Computed values

Compound & Space group & Method & Average interband dielectric loss factor ε″ over the 800–2500 nm band \\
\hline
La₆Ru₂Pd & C2/m, #12 & r2SCAN & 27 \\
Ta₂V₃Mn & R3̄m, #166 & r2SCAN & 33 \\
YbAuSi & Imm2, #44 & r2SCAN & 29 \\
Sc2W3Si4 & P21/c & r2SCAN & 37 \\
La₂Ni₄SbAs₃ & P4̄m2, #115 & r2SCAN & 29 \\
Tb₂FeSi₂ & C2/m, #12 & r2SCAN & 28 \\
LaAgSi & P6₃/mmc, #194 & r2SCAN & 22 \\
BaNiGe & Pnma & r2SCAN & 30 \\
CaZnSi & P6₃/mmc, #194 & r2SCAN & 11 \\
Mn₂Co₄Zn₃ & P3̄m1, #164 & r2SCAN & 23 \\
YZnSn₂ & P4/nmm, #129 & r2SCAN & 27 \\
SrMgGa₃ & I4̄m2, #119 & r2SCAN & 22 \\
PdSn₄Se₃ & Pm, #6 & r²SCAN+rVV10 & 14 \\
IrPd₃B₂ & Pm, #6 & r2SCAN & 24 \\
YbAu₂Si₂ & I4/mmm, #139 & r2SCAN & 34 \\
Zr3Nb2Ga3 & P63/mcm & r2SCAN & 32 \\